{"formula": "Mg6In5Ge", "sg": "P2/m, No. 10", "xc": "r2SCAN", "distance to the convex hull [meV per atom]": 72, "cohesive energy [eV atom⁻¹]": 2.29, "total DOS at the Fermi energy [per eV per atom]": 0.35, "unenhanced Sommerfeld coefficient γ [mJ/(mol K²)]": 9.8, "ρ_calc [g cm⁻³]": 4.97}
{"formula": "PdPtBi", "sg": "C2/m, No. 12", "xc": "r2SCAN", "distance to the convex hull [meV per atom]": 39, "cohesive energy [eV atom⁻¹]": 4.21, "total DOS at the Fermi energy [per eV per atom]": 0.51, "unenhanced Sommerfeld coefficient γ [mJ/(mol K²)]": 3.60, "ρ_calc [g cm⁻³]": 14.05, "formation energy per atom including spin-orbit coupling [eV atom⁻¹]": -0.103}
{"formula": "La2YSn7", "sg": "Cmmm", "xc": "r2SCAN", "distance to the convex hull [meV per atom]": 12, "cohesive energy [eV atom⁻¹]": 4.11, "total DOS at the Fermi energy [per eV per atom]": 0.39, "unenhanced Sommerfeld coefficient γ [mJ/(mol K²)]": 9.1, "ρ_calc [g cm⁻³]": 7.04, "formation energy per atom including spin-orbit coupling [eV atom⁻¹]": -0.631}
{"formula": "MnNi2Al3", "sg": "P4/mmm, No. 123", "xc": "r2SCAN", "distance to the convex hull [meV per atom]": 8, "cohesive energy [eV atom⁻¹]": 4.44, "total DOS at the Fermi energy [per eV per atom]": 0.42, "unenhanced Sommerfeld coefficient γ [mJ/(mol K²)]": 5.94, "ρ_calc [g cm⁻³]": 5.64}
{"formula": "RbPt(PO4)2", "sg": "P-3, No. 147", "xc": "r2SCAN", "distance to the convex hull [meV per atom]": 45, "cohesive energy [eV atom⁻¹]": 4.79, "total DOS at the Fermi energy [per eV per atom]": 0.26, "unenhanced Sommerfeld coefficient γ [mJ/(mol K²)]": 7.3, "ρ_calc [g cm⁻³]": 4.54, "formation energy per atom including spin-orbit coupling [eV atom⁻¹]": -1.805}
{"formula": "hafnium tin carbide (Hf2SnC)", "sg": "R3m, No. 160", "xc": "r2SCAN", "distance to the convex hull [meV per atom]": 18, "cohesive energy [eV atom⁻¹]": 6.71, "total DOS at the Fermi energy [per eV per atom]": 0.32, "unenhanced Sommerfeld coefficient γ [mJ/(mol K²)]": 3.04, "ρ_calc [g cm⁻³]": 11.67, "formation energy per atom including spin-orbit coupling [eV atom⁻¹]": -0.815, "experiment": "Hf2SnC (P63/mmc): density 11.8 g/cm³"}
{"formula": "Cs2RhBr2Cl4", "sg": "I4/mmm, No. 139", "xc": "r2SCAN+rVV10", "distance to the convex hull [meV per atom]": 25, "cohesive energy [eV atom⁻¹]": 3.18, "total DOS at the Fermi energy [per eV per atom]": 0.64, "unenhanced Sommerfeld coefficient γ [mJ/(mol K²)]": 13.59, "ρ_calc [g cm⁻³]": 4.19}
{"formula": "CaIrO3", "sg": "Cmcm", "xc": "r2SCAN", "distance to the convex hull [meV per atom]": 0.0, "cohesive energy [eV atom⁻¹]": 5.45, "total DOS at the Fermi energy [per eV per atom]": 0.24, "unenhanced Sommerfeld coefficient γ [mJ/(mol K²)]": 2.80, "ρ_calc [g cm⁻³]": 8.24, "formation energy per atom including spin-orbit coupling [eV atom⁻¹]": -1.920}
{"formula": "La2NiN", "sg": "Cmcm, No. 63", "xc": "r2SCAN", "distance to the convex hull [meV per atom]": 9, "cohesive energy [eV atom⁻¹]": 5.21, "total DOS at the Fermi energy [per eV per atom]": 0.50, "unenhanced Sommerfeld coefficient γ [mJ/(mol K²)]": 4.72, "ρ_calc [g cm⁻³]": 7.11}
{"formula": "GdNiSb2", "sg": "P4/nmm, No. 129", "xc": "r2SCAN", "distance to the convex hull [meV per atom]": 54, "cohesive energy [eV atom⁻¹]": 4.19, "total DOS at the Fermi energy [per eV per atom]": 0.55, "unenhanced Sommerfeld coefficient γ [mJ/(mol K²)]": 5.20, "ρ_calc [g cm⁻³]": 8.45, "formation energy per atom including spin-orbit coupling [eV atom⁻¹]": -0.748}
{"formula": "La3YAl2", "sg": "Pmc2_1, No. 26", "xc": "r2SCAN", "distance to the convex hull [meV per atom]": 29, "cohesive energy [eV atom⁻¹]": 4.15, "total DOS at the Fermi energy [per eV per atom]": 0.96, "unenhanced Sommerfeld coefficient γ [mJ/(mol K²)]": 13.56, "ρ_calc [g cm⁻³]": 5.18}
{"formula": "Mg14HfSn", "sg": "Amm2", "xc": "r2SCAN", "distance to the convex hull [meV per atom]": 62, "cohesive energy [eV atom⁻¹]": 2.10, "total DOS at the Fermi energy [per eV per atom]": 0.43, "unenhanced Sommerfeld coefficient γ [mJ/(mol K²)]": 16.0, "ρ_calc [g cm⁻³]": 2.97, "formation energy per atom including spin-orbit coupling [eV atom⁻¹]": -0.001}
{"formula": "Mg7Bi", "sg": "Fm-3m", "xc": "r2SCAN", "distance to the convex hull [meV per atom]": 61, "cohesive energy [eV atom⁻¹]": 1.82, "total DOS at the Fermi energy [per eV per atom]": 0.37, "unenhanced Sommerfeld coefficient γ [mJ/(mol K²)]": 6.88, "ρ_calc [g cm⁻³]": 3.36, "formation energy per atom including spin-orbit coupling [eV atom⁻¹]": -0.030}
{"formula": "BaRu2Al9", "sg": "P6/mmm", "xc": "r2SCAN", "distance to the convex hull [meV per atom]": 36, "cohesive energy [eV atom⁻¹]": 4.39, "total DOS at the Fermi energy [per eV per atom]": 0.39, "unenhanced Sommerfeld coefficient γ [mJ/(mol K²)]": 11.2, "ρ_calc [g cm⁻³]": 4.17}
{"formula": "Li3V2F8", "sg": "P2_1/c, No. 14", "xc": "r2SCAN+U", "distance to the convex hull [meV per atom]": 41, "total DOS at the Fermi energy [per eV per atom]": 0.32, "unenhanced Sommerfeld coefficient γ [mJ/(mol K²)]": 9.8, "ρ_calc [g cm⁻³]": 3.28}
{"formula": "Zr7Ni3", "sg": "P6_3mc, No. 186", "xc": "r2SCAN", "distance to the convex hull [meV per atom]": 12, "cohesive energy [eV atom⁻¹]": 5.64, "total DOS at the Fermi energy [per eV per atom]": 1.06, "unenhanced Sommerfeld coefficient γ [mJ/(mol K²)]": 25.1, "ρ_calc [g cm⁻³]": 6.91}